Simulation summary

[DFT-PBEsol] IrNaS2 in P-3m1, trigonal: unit-cell volume = 71.21 Å³, number of atoms in the cell = 4
[SevenNet-0 (machine-learned potential)] Ga4Fe6Si5Ge3 in Amm2, orthorhombic: unit cell volume (36 atoms) = 473.1 Å³, volume per atom = 13.14 Å³
[DFT (LDA)] Sn2InAlCu2O8 in C2/m, monoclinic: unit cell volume (28 atoms) = 323.5 Å³, volume per atom = 11.56 Å³
[MS-B86bl] AlGa3Ti4 in Pmm2, orthorhombic: conventional cell volume = 129.2 Å³, number of formula units Z = 1